Q: What does r2SCAN with HSE06 band edges give for a Si-on-S antisite defect (Si_{S}) in hexagonal AgLa3S7Si (No. 173) (6c site (0.09, 0.26, 0.52)) (remark: further charges may be stable)?
A: The ε(2+/3+) − E_v is 0.60 eV, the E_c − ε(2+/3+) is 2.20 eV, the ε(0/2+) − E_v is 1.54 eV, the E_c − ε(0/2+) is 1.26 eV, the ε(-/0) − E_v is 2.01 eV and the E_c − ε(-/0) is 0.79 eV.

Q: What does HSE06 hybrid DFT give for P vacancy in BeSiAsP (Cc)?
A: The ε(0/+) − E_v is 0.85 eV, the E_c − ε(0/+) is 0.86 eV, the ε(-/0) − E_v is 1.39 eV and the E_c − ε(-/0) is 0.32 eV.

Task: estimate the r2SCAN with HSE06 band edges result for a Mg-on-Li antisite defect (Mg_{Li}) in orthorhombic Li2Mg2O12S3 (No. 60).
Answer: ε(-/+) − E_v 5.21 eV and E_c − ε(-/+) 2.56 eV

Task: estimate the r2SCAN with HSE06 band edges result for Zr replacing Y (Zr_{Y}) in orthorhombic InMgS4Y (No. 74) (remark: further charges may be stable).
Answer: ε(0/+) − E_v 1.70 eV and E_c − ε(0/+) 0.02 eV

Task: estimate the r2SCAN with HSE06 band edges result for N on As's site in ZnAs (Pbca).
Answer: ε(2-/0) − E_v 0.72 eV and E_c − ε(2-/0) 0.18 eV

Task: estimate the HSE06 hybrid DFT result for a Nd interstitial (Nd_{i}) in rhombohedral NdS2Tl (No. 166) (remark: 4f levels left out).
Answer: ε(2+/3+) − E_v 1.14 eV, E_c − ε(2+/3+) 1.02 eV, ε(0/+) − E_v 1.50 eV and E_c − ε(0/+) 0.66 eV

Q: What does r2SCAN with HSE06 band edges give for a Co vacancy (V_{Co}) in half-Heusler titanium cobalt antimonide?
A: The ε(-/+) − E_v is 1.16 eV and the E_c − ε(-/+) is 0.25 eV.

Q: What does r2SCAN meta-GGA give for P replacing C next to P replacing Si (P_{C}–P_{Si}) in 4H-carborundum?
A: The ε(0/2+) − E_v is 2.04 eV.

Task: estimate the HSE06 hybrid DFT result for Li on Zn's site in brannerite-type ZnV2O6 (C2/m).
Answer: ε(-/3+) − E_v 1.34 eV and E_c − ε(-/3+) 2.65 eV

Q: What does r2SCAN with HSE06 band edges give for interstitial Ga in Ga3AlN4 (Cm) (remark: further charges may be stable)?
A: The ε(+/2+) − E_v is 2.35 eV, the E_c − ε(+/2+) is 1.38 eV, the ε(0/+) − E_v is 3.69 eV and the E_c − ε(0/+) is 0.04 eV.

Q: What does r2SCAN with HSE06 band edges give for H at an interstitial site (H_{i}) in wurtzite-stannite copper cadmium tin sulphide (remark: further charges may be stable)?
A: The ε(-/+) − E_v is 1.02 eV and the E_c − ε(-/+) is 0.11 eV.

Q: What does r2SCAN with HSE06 band edges give for Sn replacing Bi (Sn_{Bi}) in orthorhombic Bi2O9W2 (No. 60)?
A: The ε(-/+) − E_v is 2.34 eV and the E_c − ε(-/+) is 1.22 eV.

Task: estimate the HSE06 hybrid DFT result for a Ta-on-Nb antisite defect (Ta_{Nb}) in rhombohedral Li8Nb7O24Ta (No. 146) (site 9b, x/a = 0.0, y/b = 0.5, z/c = 0.28) (remark: further charges may be stable).
Answer: ε(0/4+) − E_v 0.98 eV and E_c − ε(0/4+) 4.14 eV

Task: estimate the DD-RSH-CAM result for an O interstitial (O_{i}) in B-type yttrium sesquioxide.
Answer: ε(0/+) − E_v 0.75 eV, E_c − ε(0/+) 6.17 eV, ε(2-/0) − E_v 3.44 eV and E_c − ε(2-/0) 3.48 eV

Q: What does DD-RSH-CAM give for Si replacing vanadium (Si_{V}) in trigonal Ag2BaMgO8V2 (No. 147)?
A: The ε(-/0) − E_v is 1.58 eV and the E_c − ε(-/0) is 4.22 eV.

Task: estimate the HSE06 hybrid DFT result for Pm replacing Ba (Pm_{Ba}) in tetragonal Ba4O10Sn3 (No. 139) (at (0, 0, 0.3) on a 4e lattice site) (remark: 4f levels left out).
Answer: ε(0/+) − E_v 3.11 eV and E_c − ε(0/+) 0.01 eV